{"formula": "Sn₂CaGe", "sg": "P4/mmm", "xc": "r2SCAN", "plasma energy [eV]": 5.57, "root-mean-square Fermi velocity [×10⁵ m/s]": 9.56, "product of electrical resistivity ρ and carrier mean free path λ [×10⁻¹⁶ Ω m²]": 16.4, "min. plasma freq. [eV]": 5.37, "largest principal value of ω_p [eV]": 5.67, "ρλ product along the best axis [×10⁻¹⁶ Ω m²]": 16.4}
{"formula": "Sc3AuSi3", "sg": "Pnma", "xc": "r2SCAN", "plasma energy [eV]": 1.64, "root-mean-square Fermi velocity [×10⁵ m/s]": 2.58, "product of electrical resistivity ρ and carrier mean free path λ [×10⁻¹⁶ Ω m²]": 49.7, "min. plasma freq. [eV]": 1.63, "largest principal value of ω_p [eV]": 1.65, "ρλ product along the best axis [×10⁻¹⁶ Ω m²]": 46.8}
{"formula": "SnPt₂LaSb", "sg": "P4/nmm", "xc": "r2SCAN", "plasma energy [eV]": 4.56, "root-mean-square Fermi velocity [×10⁵ m/s]": 6.76, "product of electrical resistivity ρ and carrier mean free path λ [×10⁻¹⁶ Ω m²]": 17.5, "min. plasma freq. [eV]": 3.95, "largest principal value of ω_p [eV]": 4.84, "ρλ product along the best axis [×10⁻¹⁶ Ω m²]": 15.7}
{"formula": "Al₂RuCo", "sg": "P4/mmm", "xc": "r2SCAN", "plasma energy [eV]": 4.76, "root-mean-square Fermi velocity [×10⁵ m/s]": 4.69, "product of electrical resistivity ρ and carrier mean free path λ [×10⁻¹⁶ Ω m²]": 11.5, "min. plasma freq. [eV]": 4.23, "largest principal value of ω_p [eV]": 5.00, "ρλ product along the best axis [×10⁻¹⁶ Ω m²]": 10.4}
{"formula": "RhMg₂", "sg": "Cmcm", "xc": "r2SCAN", "plasma energy [eV]": 4.83, "root-mean-square Fermi velocity [×10⁵ m/s]": 7.26, "product of electrical resistivity ρ and carrier mean free path λ [×10⁻¹⁶ Ω m²]": 16.1, "min. plasma freq. [eV]": 3.82, "largest principal value of ω_p [eV]": 5.72, "ρλ product along the best axis [×10⁻¹⁶ Ω m²]": 11.9}
{"formula": "ZnCuYGe₂", "sg": "I4̄m2", "xc": "r2SCAN", "plasma energy [eV]": 4.83, "root-mean-square Fermi velocity [×10⁵ m/s]": 5.49, "product of electrical resistivity ρ and carrier mean free path λ [×10⁻¹⁶ Ω m²]": 13.1, "min. plasma freq. [eV]": 4.17, "largest principal value of ω_p [eV]": 5.93, "ρλ product along the best axis [×10⁻¹⁶ Ω m²]": 8.03}
{"formula": "Mo₂V", "sg": "Cmcm", "xc": "r2SCAN", "plasma energy [eV]": 6.85, "root-mean-square Fermi velocity [×10⁵ m/s]": 7.20, "product of electrical resistivity ρ and carrier mean free path λ [×10⁻¹⁶ Ω m²]": 8.05, "min. plasma freq. [eV]": 6.17, "largest principal value of ω_p [eV]": 7.19, "ρλ product along the best axis [×10⁻¹⁶ Ω m²]": 7.56}
{"formula": "Al₄CuPd₂Y", "sg": "R3̄m", "xc": "r2SCAN", "plasma energy [eV]": 5.24, "root-mean-square Fermi velocity [×10⁵ m/s]": 7.31, "product of electrical resistivity ρ and carrier mean free path λ [×10⁻¹⁶ Ω m²]": 13.8, "min. plasma freq. [eV]": 3.29, "largest principal value of ω_p [eV]": 5.99, "ρλ product along the best axis [×10⁻¹⁶ Ω m²]": 10.9}
{"formula": "Pd₂DySi", "sg": "Pnma", "xc": "r2SCAN", "plasma energy [eV]": 2.43, "root-mean-square Fermi velocity [×10⁵ m/s]": 3.44, "product of electrical resistivity ρ and carrier mean free path λ [×10⁻¹⁶ Ω m²]": 30.9, "min. plasma freq. [eV]": 1.90, "largest principal value of ω_p [eV]": 2.89, "ρλ product along the best axis [×10⁻¹⁶ Ω m²]": 22.5}
{"formula": "TiNi2ZnAl4", "sg": "I4/mmm", "xc": "r2SCAN", "plasma energy [eV]": 3.90, "root-mean-square Fermi velocity [×10⁵ m/s]": 3.93, "product of electrical resistivity ρ and carrier mean free path λ [×10⁻¹⁶ Ω m²]": 14.1, "min. plasma freq. [eV]": 3.33, "largest principal value of ω_p [eV]": 4.15, "ρλ product along the best axis [×10⁻¹⁶ Ω m²]": 12.1}
{"formula": "AlTi₄Hf", "sg": "Cmmm", "xc": "r2SCAN", "plasma energy [eV]": 2.61, "root-mean-square Fermi velocity [×10⁵ m/s]": 1.98, "product of electrical resistivity ρ and carrier mean free path λ [×10⁻¹⁶ Ω m²]": 15.5, "min. plasma freq. [eV]": 2.44, "largest principal value of ω_p [eV]": 2.82, "ρλ product along the best axis [×10⁻¹⁶ Ω m²]": 14.8}
{"formula": "CoCaGe₃", "sg": "I4mm", "xc": "r2SCAN", "plasma energy [eV]": 3.85, "root-mean-square Fermi velocity [×10⁵ m/s]": 5.32, "product of electrical resistivity ρ and carrier mean free path λ [×10⁻¹⁶ Ω m²]": 18.2, "min. plasma freq. [eV]": 3.40, "largest principal value of ω_p [eV]": 4.62, "ρλ product along the best axis [×10⁻¹⁶ Ω m²]": 13.0}
{"formula": "IrPd₃Se₈", "sg": "R3̄m", "xc": "r2SCAN+rVV10", "plasma energy [eV]": 2.20, "root-mean-square Fermi velocity [×10⁵ m/s]": 3.39, "product of electrical resistivity ρ and carrier mean free path λ [×10⁻¹⁶ Ω m²]": 38.1, "min. plasma freq. [eV]": 1.57, "largest principal value of ω_p [eV]": 2.46, "ρλ product along the best axis [×10⁻¹⁶ Ω m²]": 31.1}
{"formula": "Au₂BaSb₂", "sg": "P4/nmm", "xc": "r2SCAN+rVV10", "plasma energy [eV]": 4.33, "root-mean-square Fermi velocity [×10⁵ m/s]": 6.82, "product of electrical resistivity ρ and carrier mean free path λ [×10⁻¹⁶ Ω m²]": 19.4, "min. plasma freq. [eV]": 2.68, "largest principal value of ω_p [eV]": 4.95, "ρλ product along the best axis [×10⁻¹⁶ Ω m²]": 15.1}
{"formula": "GaY₆P₂S₃", "sg": "C2/m", "xc": "r2SCAN", "plasma energy [eV]": 3.21, "root-mean-square Fermi velocity [×10⁵ m/s]": 5.91, "product of electrical resistivity ρ and carrier mean free path λ [×10⁻¹⁶ Ω m²]": 29.3, "min. plasma freq. [eV]": 2.96, "largest principal value of ω_p [eV]": 3.37, "ρλ product along the best axis [×10⁻¹⁶ Ω m²]": 26.5}
{"formula": "Sn₃Ti₅N", "sg": "P6₃/mcm", "xc": "r2SCAN", "plasma energy [eV]": 2.23, "root-mean-square Fermi velocity [×10⁵ m/s]": 2.13, "product of electrical resistivity ρ and carrier mean free path λ [×10⁻¹⁶ Ω m²]": 22.4, "min. plasma freq. [eV]": 1.87, "largest principal value of ω_p [eV]": 2.82, "ρλ product along the best axis [×10⁻¹⁶ Ω m²]": 15.0}
{"formula": "ZrTaAl2", "sg": "Pnma", "xc": "r2SCAN", "plasma energy [eV]": 3.13, "root-mean-square Fermi velocity [×10⁵ m/s]": 4.18, "product of electrical resistivity ρ and carrier mean free path λ [×10⁻¹⁶ Ω m²]": 22.0, "min. plasma freq. [eV]": 2.50, "largest principal value of ω_p [eV]": 4.08, "ρλ product along the best axis [×10⁻¹⁶ Ω m²]": 12.8}
{"formula": "GaNi₉Fe₂", "sg": "P4/mmm", "xc": "r2SCAN", "plasma energy [eV]": 4.91, "root-mean-square Fermi velocity [×10⁵ m/s]": 4.62, "product of electrical resistivity ρ and carrier mean free path λ [×10⁻¹⁶ Ω m²]": 12.1, "min. plasma freq. [eV]": 4.60, "largest principal value of ω_p [eV]": 5.05, "ρλ product along the best axis [×10⁻¹⁶ Ω m²]": 11.4}
{"formula": "La₂BaP", "sg": "R3m", "xc": "r2SCAN+rVV10", "plasma energy [eV]": 1.53, "root-mean-square Fermi velocity [×10⁵ m/s]": 1.76, "product of electrical resistivity ρ and carrier mean free path λ [×10⁻¹⁶ Ω m²]": 41.9, "min. plasma freq. [eV]": 0.42, "largest principal value of ω_p [eV]": 1.84, "ρλ product along the best axis [×10⁻¹⁶ Ω m²]": 28.8}
{"formula": "Ni2RhGe", "sg": "Fmmm", "xc": "r2SCAN", "plasma energy [eV]": 2.60, "root-mean-square Fermi velocity [×10⁵ m/s]": 2.51, "product of electrical resistivity ρ and carrier mean free path λ [×10⁻¹⁶ Ω m²]": 20.4, "min. plasma freq. [eV]": 2.07, "largest principal value of ω_p [eV]": 2.90, "ρλ product along the best axis [×10⁻¹⁶ Ω m²]": 16.5}
{"formula": "Ba2RhPt3Bi4", "sg": "P-4m2", "xc": "r2SCAN+rVV10", "plasma energy [eV]": 3.87, "root-mean-square Fermi velocity [×10⁵ m/s]": 5.01, "product of electrical resistivity ρ and carrier mean free path λ [×10⁻¹⁶ Ω m²]": 17.9, "min. plasma freq. [eV]": 1.99, "largest principal value of ω_p [eV]": 4.53, "ρλ product along the best axis [×10⁻¹⁶ Ω m²]": 13.1}
{"formula": "rock-salt ZrC", "sg": "Fm-3m", "xc": "r2SCAN", "plasma energy [eV]": 3.26, "root-mean-square Fermi velocity [×10⁵ m/s]": 6.44, "product of electrical resistivity ρ and carrier mean free path λ [×10⁻¹⁶ Ω m²]": 32.2}
{"formula": "Sc₆GeTe₃S₂", "sg": "C2/m", "xc": "r2SCAN", "plasma energy [eV]": 3.27, "root-mean-square Fermi velocity [×10⁵ m/s]": 4.29, "product of electrical resistivity ρ and carrier mean free path λ [×10⁻¹⁶ Ω m²]": 20.3, "min. plasma freq. [eV]": 2.04, "largest principal value of ω_p [eV]": 3.76, "ρλ product along the best axis [×10⁻¹⁶ Ω m²]": 15.4}
{"formula": "AuHf₅Sb₃", "sg": "P6₃/mcm", "xc": "r2SCAN", "plasma energy [eV]": 2.96, "root-mean-square Fermi velocity [×10⁵ m/s]": 4.37, "product of electrical resistivity ρ and carrier mean free path λ [×10⁻¹⁶ Ω m²]": 26.2, "min. plasma freq. [eV]": 2.42, "largest principal value of ω_p [eV]": 3.82, "ρλ product along the best axis [×10⁻¹⁶ Ω m²]": 17.4}